{"formula": "TiNbB", "sg": "P3m1", "xc": "PBEsol", "elastic stiffness coefficient c13 [GPa]": 78.48, "elastic stiffness coefficient c33 [GPa]": 222.1, "elastic stiffness coefficient c44 [GPa]": 45.28, "direction-averaged Drude plasma frequency [eV]": 3.466, "ħω_p,ab [eV]": 3.893, "mean ρ0 × λ over crystal directions [10⁻¹⁶ Ω m²]": 12.65}
{"formula": "Na2LiCu3N2", "sg": "C2/m", "case": "temperature: 300", "xc": "r²SCAN", "ratio of maximum to minimum directional lattice thermal conductivity at room temperature from the Boltzmann transport equation with the r2SCAN functional": 1.45, "lattice contribution to the thermal conductivity at room temperature (directional average, single isotope per element, r2SCAN + BTE) [W/(m·K)]": 2.33, "off-diagonal fraction κOD/κL at room temperature (BTE, r2SCAN) [%]": 10, "four-phonon scattering fraction for heat-carrying modes at room temperature from the Boltzmann transport equation with r2SCAN [%]": 20}